Simulation summary

We ran r²SCAN, from the Fermi surface on Pd₄Au (space group Immm, no. 71) and found that its mean free-carrier plasma frequency ω_pl is 5.45 eV.
When L21 Fe₂GaV ((001) plane strained biaxially by -1.5%) is calculated with PET-MAD-S 1.6 (machine-learned potential) (remark: without LO-TO splitting), the ω_max(Γ) is 324 1/cm.
When the (110) surface plane of NaCaP (space group P4/nmm, no. 129) is calculated with r²SCAN, the surface formation energy is 0.56 J m-2.
We ran HSE06 on CaEu(OH)₂Cl₂ (space group P3m1, no. 156) and found that its theoretical direct band gap is 2.84 eV.